Simulation summary

Calculations on Ba2Bi2O2Te3 (space group No. 12) with PBEsol yield a volume of the unit cell of 527.8 Å³, a number of formula units Z of 2 and a volume per atom of 29.32 Å³.
With r2SCAN, we obtain for TaVMoC2 (space group No. 160) a cell volume (hexagonal axes) of 171.6 Å³, a number of formula units Z of 3 and a volume per atom of 11.44 Å³.
Calculations on HgZn3Te4 (space group No. 25) with HSE06 yield a unit cell volume of 243.4 Å³, a number of formula units Z of 1 and a volume per atom of 30.43 Å³.
With r2SCAN, we obtain for Al2CmN3 (space group No. 36) a volume of the conventional unit cell of 306.0 Å³, a number of atoms in the cell of 24 and a volume per atom of 12.75 Å³.
With SevenNet-l3i5 (machine-learned potential), we obtain for LiBe2BO3F2 (space group No. 155) a volume of the unit cell (hexagonal axes, Z = 3) of 272.1 Å³ and a volume per atom of 10.08 Å³.
With r2SCAN, we obtain for Na2NiRh2Se6 (space group No. 12) a cell volume of 475.6 Å³, a number of formula units Z of 2 and a volume per atom of 21.62 Å³.
Calculations on BaPb2F6 (space group No. 164) with PBE0 yield a cell volume V (Z = 1) of 164.9 Å³.
With r2SCAN, we obtain for HgBe2Te3 (space group No. 44) a cell volume of 315.2 Å³ and a number of atoms in the cell of 12.
Calculations on Cu2MnSiS4 (space group I-42m) with r2SCAN yield a unit cell volume of 293.6 Å³, a number of formula units Z of 2 and a volume per atom of 18.35 Å³.
Calculations on RbCN (space group No. 59) with r²SCAN+D4 yield a unit cell volume (6 atoms) of 156.9 Å³.
Calculations on AgSrLaTeO6 (space group No. 216) with r2SCAN yield a conventional cell volume of 569.1 Å³ and a number of atoms in the cell of 40.
With PBEsol, we obtain for Zn2WCu12 (space group C2/m) a unit-cell volume of 360.5 Å³ and a number of formula units Z of 2.
Calculations on Be4B (tetraberyllium boride) (space group No. 129) with PBE yield a unit-cell volume of 78.50 Å³ and a number of formula units Z of 2.
With r2SCAN, we obtain for Lu2ZrH2O4 (space group No. 139) a unit cell volume of 210.4 Å³ and a number of atoms in the cell of 18.
With r²SCAN+rVV10, we obtain for TlYS2 (space group No. 166) a cell volume V (hexagonal axes) of 309.1 Å³, a number of atoms in the cell of 12 and a volume per atom of 25.76 Å³.
Calculations on Nd2Cu2Hg (space group No. 65) with r2SCAN yield a unit-cell volume (10 atoms) of 226.4 Å³.